Calculated properties

MS1 run on As1 Fe1 O6 Pb2 (Fm-3m, #225) (remark: not the ground state) finished: magnetic moment per formula unit = 5.0 μB
vdW-DF run on nickel trifluoride (R-3, #148) finished: magnetic moment per formula unit = 1.0 μB
r2SCAN+U run on Fe4O5 (iron oxide) (Cmcm, #63) finished: magnetic moment per formula unit = 0.00 μB
r²SCAN run on Al2 Ge1 Mg1 N4 (Pmn2_1, #31) finished: magnetic moment per formula unit = 0.00 μB
r2SCAN+rVV10 run on intermetallic Pt3HgIn2 (P-6m2, #187) finished: magnetic moment per formula unit = 0.00 μB
r²SCAN run on intermetallic Ba3Pd2Au2 (Immm, #71) finished: magnetic moment per formula unit = 0.00 μB
r²SCAN run on Nb2ReN3 (niobium rhenium nitride) (P-62m, #189) (remark: the magnetic order is undecided) finished: magnetic moment per formula unit = 0.00 μB
r2SCAN+rVV10 run on Ca1 Na1 S3 Se1 Ta1 (Pnma, #62) finished: magnetic moment per formula unit = 0.00 μB